Calculated properties

YAg5Ba2Se5S [Cm]
functional: r²SCAN
lowest optical phonon at the zone centre (negative if imaginary): 30.81 cm⁻¹
mean electronic relative permittivity: 7.064
long-wavelength refractive index (mean over directions): 2.658

InUBr6 (indium uranium bromide) [R-3]
functional: r2SCAN+U
sizes of spin moments (with spin-orbit coupling, U): 1.19 μB

Li3PrBi2 [P-3m1]
functional: HSE06
undoped Seebeck coefficient (300 K): -9 μV/K
undoped Seebeck coefficient (600 K): -6 μV/K
undoped Seebeck coefficient (900 K): -2 μV/K

Y3ZnAl3Ge2 (yttrium zinc aluminum germanide) [P-62m]
functional: r²SCAN
plasma frequency: 2.83 eV
rms Fermi velocity: 4.17 ×10⁵ m/s
resistivity times mean free path: 28.1 ×10⁻¹⁶ Ω m²
lowest plasma frequency: 2.63 eV
highest plasma frequency: 2.92 eV
resistivity times mean free path along best axis: 27.3 ×10⁻¹⁶ Ω m²

intermetallic NbCoSn [F-43m]
functional: r²SCAN
strongest infrared line: 254 cm-1
strongest infrared line's intensity: 2306 km/mol
total infrared intensity: 2408 km/mol
highest polar longitudinal frequency: 316 cm-1

SrCa3Cl8 (strontium calcium chloride) [Pm-3m]
functional: PBEsol+D3
calculated band gap: 4.84 eV

Fe2O5Te [P2_1/c]
functional: r²SCAN
mean field temperature: 711 K
Curie Weiss temperature: -787 K
magnon bandwidth: 93 meV
slowest magnon speed: 11 km/s

intermetallic Ti4PdBi [C2/m]
functional: r²SCAN
states at the Fermi level per eV per atom of its element (Ti 3d): 1.07
states at the Fermi level per eV per atom of its element (Pd 4d): 0.34
states at the Fermi level per eV per atom of its element (Bi 6s): 0.023
states at the Fermi level per eV per atom of its element (Bi 6p): 0.10